DFT results

According to r2SCAN+rVV10, PbSn2GeTe4 (11-20) (R3m) has a surface energy γ of 0.43 J/m^2.
According to r2SCAN+U, Ca5VO6 (131) (C2/m) (outermost layer Ca5VO6, subsurface Ca5VO6) has a surface energy γ of 0.84 J/m^2.
According to r²SCAN, the (171) surface of ZrGa2Ge (Cmcm) has a surface energy γ of 1.26 J/m^2.
At the r2SCAN+rVV10 level, Nb2PdSe6 (20-1) (C2/m) (outermost layer Se, subsurface 2 Se) shows a surface energy γ of 0.20 J/m^2.
At the WC level, BaPt2InSn (010) (P2_1/m) (4.7 Å film) (remark: doubtful: it includes the strain energy of another functional's geometry) shows a surface energy γ of 0.88 J/m^2.
At the PBEsol level, the (001) surface of Cu4ZrS4 (I-42m) (16.0 Å film) shows a surface energy γ of 0.24 J/m^2.
According to r²SCAN, Fe5B3 (111) (I4/mcm) has a surface energy γ of 2.85 J/m^2.
According to r2SCAN+rVV10, Cs6HgO2 (11-21) (P-31m) (remark: perhaps lowered by a distortion) has a surface energy γ of 0.13 J/m^2.
At the r2SCAN+SOC level, Ca5LaN4 (100) (C2/m) (15.2 Å film) shows a surface energy γ of 0.61 J/m^2.
According to r2SCAN+U+rVV10, the (211) surface of Cu2CdO4 (I41/a) has a surface energy γ of 1.55 J/m^2.
At the r²SCAN level, Mg5SeS4 (114) (I4/mmm) shows a surface energy γ of 0.61 J/m^2.
According to MACE-MPA-0 (machine-learned potential), VWGeSi3 (110) (P4mm) (6.8 Å film) has a surface energy γ of 1.64 J/m^2.
According to r2SCAN+rVV10, the (111) surface of (C2H6)(CH4)(HCl)2(PBrF2) (P1) has a surface energy γ of 0.07 J/m^2.
At the r²SCAN level, Ba6Y2Ga4O15 (101) (P2/c) shows a surface energy γ of 0.94 J/m^2.
At the r²SCAN level, Ba2NiSn6 (001) (Amm2) (no spin) shows a surface energy γ of 0.53 J/m^2.
At the r2SCAN+rVV10 level, CuNbTe2 (10-1) (P2_1/m) shows a surface energy γ of 0.40 J/m^2.
At the MACE-MPA-0 (machine-learned potential) level, Mg2RhNiSb2 (010) (Ibam) (12.4 Å film) shows a surface energy γ of 0.41 J/m^2.
At the PBEsol level, Hf5NbN6 (131) (C2/m) shows a surface energy γ of 1.63 J/m^2.
At the r²SCAN level, Fe6SiP2 (20-21) (P-6) shows a surface energy γ of 1.50 J/m^2.
At the r2SCAN+rVV10 level, the (310) surface of Rb2CdPb (Cmcm) (remark: perhaps lowered by a distortion) shows a surface energy γ of 0.39 J/m^2.
According to PBEsol, the (103) surface of TiV2 (I4/mmm) has a surface energy γ of 2.41 J/m^2.
At the SOGGA level, GeO2 (001) (C2/m) (6.0 Å film) (remark: doubtful: it includes the strain energy of another functional's geometry) shows a surface energy γ of 0.61 J/m^2.
According to r²SCAN, the (311) surface of Sr21Bi8Br18 (Fm-3m) (remark: may be polar) has a surface energy γ of 0.40 J/m^2.
At the r²SCAN level, the (110) surface of K2NiF4-type Ca2GeO4 (I4/mmm) shows a surface energy γ of 1.08 J/m^2.